Computed values

compound; space group; method; result
rhombohedral C1 N3 Zr4; No. 166; DFT (r2SCAN); "conventional cell volume (hexagonal axes) 295.9 Å³; number of formula units Z 3"
tetragonal B2 C2 Ca1; No. 140; hybrid DFT (HSE06); "conventional cell volume 211.2 Å³; number of formula units Z 4"
trigonal Hf2 S2 Se4 Sn1; No. 156; HSE06+D3(BJ); "conventional cell volume 207.8 Å³; number of atoms in the cell 9"
TaVC2; P4/mmm; DFT-PBE; "conventional cell volume 40.85 Å³; number of atoms in the cell 4"
Na3Mg2RuO6; C2/m; DFT (r2SCAN); conventional cell volume (24 atoms) 255.1 Å³
3R-MoS2; R3m; PET-MAD-S 1.6+D3(BJ) (machine-learned potential); conventional cell volume (hexagonal axes, Z = 3) 160.4 Å³
orthorhombic C1 N1 Zr3; No. 44; HSE12s; "conventional cell volume 149.9 Å³; number of atoms in the cell 10"
rhombohedral tungsten disulphide; -; r2SCAN+D3(BJ); conventional cell volume (hexagonal axes, Z = 3) 161.6 Å³
tetragonal Ge3 Si5; No. 121; GFN1-xTB (tight binding); "conventional cell volume 365.3 Å³; number of formula units Z 2; volume per atom 22.83 Å³"
orthorhombic Fe1 Ge1 Mn2; No. 40; DFT-PBEsol; conventional cell volume (16 atoms) 182.7 Å³
hexagonal In3 Ir2 Mg3 Rh1; No. 189; SevenNet-0 (machine-learned potential); "conventional cell volume 163.8 Å³; number of formula units Z 1; volume per atom 18.20 Å³"
tetragonal Gd1 Ge1 Pb15 S15; No. 107; DFT (r2SCAN); conventional cell volume (64 atoms) 1702 Å³